compound, space group, functional, net moment [μB/atom]
LaWN3, Pna21, r2SCANh, 0.00
PbInCl3, R3c, r²SCAN, 0.00